## cesium iron ruthenium oxide Cs₄FeRuO₆ (P2/c, no. 13)
r2SCAN+U results
cell volume V (Z = 2): 483.6 Å³

## titanium tungsten carbide Ti₃WC (Pm-3m, no. 221)
DFT (r2SCAN) results
cell volume V: 72.20 Å³
number of formula units Z: 1
volume per atom: 14.44 Å³

## WSTe (F-43m, no. 216)
MACE-MPA-0 (machine-learned potential) results
cell volume V (Z = 16): 1079 Å³

## KH (Fm-3m)
rVV10 results
cell volume V: 174.5 Å³
number of formula units Z: 4

## lanthanum chromium sulfide LaCrS₃ (Pnma, no. 62)
SevenNet-l3i5 (machine-learned potential) results
cell volume V (Z = 4): 397.1 Å³

## WHfS₂Se₂ (P3m1, no. 156)
r2SCAN+rVV10 results
cell volume V (Z = 1): 130.2 Å³

## CaGa₂AsPO₇ (R3, no. 146)
MACE-MPA-0 (machine-learned potential) results
cell volume V (hexagonal axes): 564.3 Å³
number of atoms in the cell: 36

## NiAs-type SnCu
hybrid DFT (HSE06) results
cell volume V (Z = 2): 75.70 Å³
volume per atom: 18.93 Å³

## Cd5ZnS2Te4 (Cm)
DFT (r2SCAN) results
cell volume V: 732.8 Å³
number of formula units Z: 2

## silver zinc indium telluride AgZnInTe₃ (Cm, no. 8)
r2SCAN+rVV10 results
cell volume V (Z = 2): 379.0 Å³

## Cd3SSeTe (P3m1)
PET-MAD-S 1.6 (machine-learned potential) results
cell volume V (Z = 1): 177.6 Å³

## MoNi₅ intermetallic (Cmmm, no. 65)
EAM (force field) results
cell volume V: 137.7 Å³
number of atoms in the cell: 12

## spinel Mg₂SiO₄
MACE-MPA-0 (machine-learned potential) results
cell volume V (Z = 8): 546.8 Å³

## γ-In₂Se₃
DFT (PBEsol) results
cell volume V (30 atoms): 861.5 Å³

## SrLaAu₂ intermetallic (P4/mmm, no. 123)
DFT (r2SCAN) results
cell volume V: 107.8 Å³
number of formula units Z: 1

## Sm2Be2SiO7 (P-421m)
hybrid DFT (HSE06) results
cell volume V: 263.0 Å³
number of formula units Z: 2
volume per atom: 10.96 Å³